DFT results

compound, symmetry, system, theory, remark, result
Al3Ge2O14SbSr3, P321, "Si_Sb, in the growth environment that most promotes this defect", r²SCAN with HSE06 band edges, further charges may be stable, formation energy with Fermi level in mid gap 1.74 eV
Ta3VW2, P4/mmm, -, SevenNet-0 (machine-learned potential), -, energy of formation -0.1 eV/atom
Ga2Se2S, Cc, at 600 K, r2SCAN, -, frequency below which heat is carried (50%) 39 cm-1; frequency below which heat is carried (90%) 75 cm-1
SSeSn, Pmn2_1, -, r²SCAN+rVV10 shifted to the HSE06 gap, -, refractive index at 589 nm (along a) 3.23; refractive index at 589 nm (along b) 3.22; refractive index at 589 nm (along c) 3.25
Ge4S3Se, P-1, "As_Ge, Wyckoff site 2i, x = 0.11, y = 0.25, z = 0.12", r²SCAN+rVV10 with HSE06 band edges, -, transition level above valence band (+1/-1) 0.96 eV; transition level below conduction band (+1/-1) 0.67 eV
GaIn2Mg9, P4/mmm, -, r2SCAN, -, states at the Fermi level 0.40 per eV per atom
C3H5ClN4O4, P2_1/c, -, r²SCAN+rVV10, -, theoretical least direct gap 2.12 eV
F2O3Te2, P-1, mobile holes (h⁺), HSE06 with spin–orbit coupling, -, highest power factor over relaxation time (300 K) 22 ×10¹⁰ W/(m K² s); highest power factor over relaxation time (600 K) 33 ×10¹⁰ W/(m K² s); highest power factor over relaxation time (900 K) 35 ×10¹⁰ W/(m K² s)
ClEuH, P4/nmm, temp. 300 K, r2SCAN, -, lattice thermal conductivity 3.6 W/(m K); isotopically pure lattice thermal conductivity 3.6 W/(m K); lattice thermal conductivity in 100 nm grains 2.6 W/(m K); lattice thermal diffusivity 2.2 mm²/s; isochoric heat capacity 1.63 MJ/(m³ K); heat capacity weighted anharmonic linewidth percent of frequency 2.5
R-3m YOF(0001) on R-3m Ge4As2Te7(0001), -, -, r²SCAN+rVV10 with HSE06 band edges, -, valence offset (film less substrate) -3.16 eV
NO3Tl-III, -, -, r2SCAN, -, "electrons per atom (filled shells, O 2p) 4.5; band centre from the valence band top (filled shells, O 2p) -3.23 eV"
EuGeS3, P-1, -, r²SCAN+rVV10, -, energy of formation -1.3 eV/atom